{"formula": "In7Au2Ba3", "sg": "R-3m", "xc": "DFT (r2SCAN)", "heat of formation [eV/atom]": -0.56}
{"formula": "CeSrNa2F8", "sg": "I-4m2", "xc": "DFT (r2SCAN)", "heat of formation [eV/atom]": -3.76}
{"formula": "Ga2MgTeSe3", "sg": "P1", "xc": "r²SCAN+rVV10", "heat of formation [eV/atom]": -0.83}
{"formula": "CCl2Se4", "sg": "Pna21", "xc": "rVV10", "heat of formation [eV/atom]": 0.01}
{"formula": "Y4Al2O9", "sg": "P21/c", "xc": "HSEsol", "heat of formation [eV/atom]": -3.63}
{"formula": "Ba2Pt3CuGa4", "sg": "P-4m2", "xc": "DFT (r2SCAN)", "heat of formation [eV/atom]": -0.73}
{"formula": "YBaF5", "sg": "C2/c", "xc": "DFT (r2SCAN)", "heat of formation [eV/atom]": -4.38}
{"formula": "RbTbP4O12", "sg": "P21/c", "xc": "DFT (r2SCAN)", "heat of formation [eV/atom]": -2.68}
{"formula": "GaNaCl3", "sg": "P21/m", "xc": "r²SCAN+rVV10", "heat of formation [eV/atom]": -1.66}
{"formula": "Zn3MgBa4Ge4", "sg": "I-42m", "xc": "MS2", "remark": "doubtful: it includes the strain energy of another functional's geometry", "heat of formation [eV/atom]": -0.51}
{"formula": "AlNi4PdP", "sg": "P4/mmm", "xc": "r²SCAN+rVV10", "heat of formation [eV/atom]": -0.57}
{"formula": "Rh2CaSi", "sg": "Pnma", "xc": "DFT (r2SCAN)", "heat of formation [eV/atom]": -0.75}
{"formula": "Ni5PtFe4Mn2", "sg": "Pmm2", "xc": "PET-OMat-S (machine-learned potential)", "heat of formation [eV/atom]": -0.07}
{"formula": "TaBaNO2", "sg": "P4mm", "xc": "MS0", "heat of formation [eV/atom]": -2.47}
{"formula": "TaTiNb22", "sg": "C2/m", "xc": "PET-OMat-S (machine-learned potential)", "heat of formation [eV/atom]": 0.00}
{"formula": "GaSiTe", "sg": "R-3m", "xc": "hybrid DFT (HSE06)", "heat of formation [eV/atom]": -0.28}